DFT results

GdIn6GaSe20 (P1), (30-1) surface; r²SCAN+rVV10; surface energy: 0.24 J/m2
GdV6Sn6 (0001) surface (P6/mmm); DFT (r2SCAN); surface energy: 1.26 J/m2
BeGeAsP (010) surface (Cc); DFT (r2SCAN); surface energy: 1.00 J/m2
Ba3Bi2Zn2Sc2O5 (105) surface (I4/mmm); DFT (r2SCAN) (remark: may be polar); surface energy: 0.72 J/m2